Computed values

r2SCAN+rVV10 run on NaPrSe₂ (R3̄m) finished: C11 = 89.1 GPa, C12 = 24.5 GPa, C13 = 22.4 GPa, C33 = 53.6 GPa, C44 = 23.5 GPa, C14 = 4.8 GPa
r²SCAN run on CuZnF5 (C2/c) finished: C46 = -6.5 GPa
r²SCAN run on Ba₂BiInO₆ (Fm3̄m) finished: C11 = 247 GPa, C12 = 73.6 GPa, C44 = 75.8 GPa
r²SCAN run on AgAsO2 (C2) finished: C46 = -9.2 GPa
r2SCAN+rVV10 run on CdSb6S8I4 (P-1) finished: C44 = 8.2 GPa, C55 = 12.9 GPa, C66 = 8.0 GPa, C14 = 1.4 GPa, C15 = -0.2 GPa, C16 = -1.8 GPa
r2SCAN+rVV10 run on Hf2AsTe2 (R-3m) finished: C11 = 125 GPa, C12 = 31.4 GPa, C13 = 16.5 GPa, C33 = 50.6 GPa, C44 = 17.5 GPa, C14 = -6.6 GPa
r²SCAN run on MnPt5Bi (P4/mmm) finished: C11 = 240 GPa, C12 = 151 GPa, C13 = 137 GPa, C33 = 223 GPa, C44 = 56.8 GPa, C66 = 101 GPa
r²SCAN run on CaCuAl₂ (Cmcm) finished: C44 = 43.5 GPa, C55 = 77.7 GPa, C66 = 43.0 GPa
r2SCAN+rVV10 run on K₅AuO₂I₂ (Pbam) finished: C11 = 44.5 GPa, C12 = 20.9 GPa, C13 = 13.9 GPa, C22 = 50.5 GPa, C23 = 13.8 GPa, C33 = 51.9 GPa
r2SCAN+rVV10 run on Ge₃AsP₂ (C2/m) finished: C11 = 41.3 GPa, C12 = 30.5 GPa, C13 = 18.0 GPa, C22 = 151 GPa, C23 = 14.8 GPa, C33 = 107 GPa
r²SCAN run on Nb₄FeP (P4/mcc) finished: C11 = 309 GPa, C12 = 139 GPa, C13 = 133 GPa, C33 = 316 GPa, C44 = 93.2 GPa, C66 = 103 GPa
r2SCAN+U run on AgPdCrO₄ (Imma) finished: C44 = 55.1 GPa, C55 = 40.2 GPa, C66 = 28.6 GPa
r²SCAN run on Y3WB7 (Cmcm) finished: C11 = 353 GPa, C12 = 90.2 GPa, C13 = 82.6 GPa, C22 = 326 GPa, C23 = 91.3 GPa, C33 = 395 GPa
r²SCAN run on ScPd₈Al₂ (Immm) finished: C44 = 62.6 GPa, C55 = 69.7 GPa, C66 = 69.0 GPa
r²SCAN run on Pt₄Cu (I4/m) finished: C16 = -10.8 GPa
r2SCAN+rVV10 run on ZrCl₃ (C2/m) finished: C46 = -2.5 GPa